Task: estimate the r²SCAN+D4 result for triclinic Sb3AsO2S4 (space group P-1).
Answer: density 4.49 g/cm3 and energy above the lowest-energy combination of other phases 14 meV/atom

Q: What does DFT-r2SCAN give for triclinic Li6Zr4S11 (space group P-1)?
A: The density is 3.19 g/cm3 and the energy of cohesion is 4.78 eV/atom.

Task: estimate the DFT-PBE result for hexagonal Y2O2S (space group P-3m1).
Answer: density 4.84 g/cm3, energy above the lowest-energy combination of other phases -90 meV/atom and energy of cohesion 6.74 eV/atom
When it is measured, the density is 4.89 g/cm³ (hexagonal).

Q: What does DFT-r2SCAN give for zinc-blende CdSe?
A: The calculated E_gap is 1.06 eV.
In the lab, it shows a band gap of 1.7 eV (zincblende, 300 K).

Task: estimate the DFT-PBEsol result for cubic MgO (space group Fm-3m) (under uniaxial strain of +1.6% in the [001] direction).
Answer: density 3.558 g/cm3, average nearest-neighbour interatomic distance 2.097 Å, distance from oxygen to the closest atom in its first coordination shell 2.097 Å, largest O–ligand distance in the first coordination shell 2.139 Å and mean transverse strain ε_trans -0.361 %
Experiment gives unstrained MgO (periclase, Fm-3m) a density of 3.6 g/cm³ (298 K).

Q: What does DFT-r2SCAN give for tetragonal Cs2NaCuH6 (space group I4/mmm)?
A: The enthalpy of formation is -0.08 eV/atom.

Task: estimate the DFT-HSE06 result for rhombohedral YInSe2 (space group R-3m).
Answer: calculated E_gap 1.25 eV

Q: What does r²SCAN+U give for MnPdF6 (space group P312)?
A: The atomic volume is 15.0 Å^3/atom.